compound	functional	remark	result
Fd-3m C (111)/R-3 Y6WO12 (10-11) junction	r²SCAN+rVV10	-	work of separation (WoS) 1.32 J/m2; shortest interfacial contact distance 1.40 angstrom; interface dipole Δ 0.69 eV
F-43m CuBr (110)/I-42d CuInS2 (110) junction	r²SCAN+rVV10	-	interfacial separation energy per unit area 0.80 J/m2; shortest interfacial contact distance 2.17 angstrom
interface between W (110) and rhombohedral trifluoride-structured AlF3 (11−20)	r²SCAN+rVV10	this method failed a lab check: a work of adhesion's change between two substrates	interfacial cleavage energy 0.640 J/m2; work of adhesion (capped at twice the metal surface energy) 0.638 J/m2; wetting angle 147 degrees
Pm-3m LaCd (100)/I-42m Cu2HgSiTe4 (001) junction	r²SCAN+rVV10	this method failed a lab check: work of separation	work of separation (WoS) 2.56 J/m2
interface between Cr (110) and Ga2O3 (11−20) (corundum type)	r²SCAN+rVV10	this method failed a lab check: a work of adhesion's change between two substrates	interfacial cleavage energy 2.80 J/m2; work of adhesion (capped at twice the metal surface energy) 2.80 J/m2; wetting angle 96 degrees
P4/mmm TiAl(001) on P42/mnm IrO2(110)	r²SCAN+rVV10	-	work of separation (WoS) 5.89 J/m2; shortest interfacial contact distance 1.92 angstrom; junction contact potential -1.36 eV
I-42d MgGeAs2 (001)/I-42d ZnSnAs2 (100) junction	r²SCAN+rVV10	-	interfacial separation energy per unit area 2.06 J/m2; shortest interfacial contact distance 2.40 angstrom
P6/mmm ZrB2 (10-11)/Cmc2_1 Si2N2O (010) junction	r²SCAN+rVV10	this method failed a lab check: work of separation	work of separation (WoS) 2.39 J/m2
P-1 HfZrO4(001) [baddeleyite (001)] on P-3m1 La2O3(01-11)	r²SCAN+rVV10	-	work of separation (WoS) 2.18 J/m2; shortest interfacial contact distance 2.02 angstrom; interface dipole Δ 1.97 eV